{"formula": "GaIn₃Ca₂Te₈", "sg": "Pm", "xc": "GGA-PBEsol", "compression modulus [GPa]": 29}
{"formula": "Al₄Ag₂Mg₃", "sg": "C2/m", "xc": "r²SCAN", "plasma frequency ω_p [eV]": 5.01, "square root of the mean-square Fermi velocity [×10⁵ m/s]": 7.80, "λ × ρ_0 [×10⁻¹⁶ Ω m²]": 16.6, "minimum plasma frequency [eV]": 4.39, "max. plasma freq. [eV]": 5.62, "best-axis ρλ [×10⁻¹⁶ Ω m²]": 13.8}